| Crystal | Symmetry | System | Method | Result |
|---|---|---|---|---|
| diamond cubic elemental silicon | - | In substitutional adjacent to a Sb substitutional | r²SCAN | lowest calculated energy vs. the NN pair (charge 0, separation 3.85 Å) 0.32 eV; lowest calculated energy vs. the NN pair (charge 0, separation 4.52 Å) 0.31 eV; lowest calculated energy vs. the NN pair (charge 0, separation 5.45 Å) 0.37 eV |
| Ba2ScTe5Y | Cmc21, #36 | - | r2SCAN+rVV10 | a-axis electron effective mass 0.29 m₀; electron effective mass along c 0.49 m₀; electron effective mass along b 1.1 m₀ |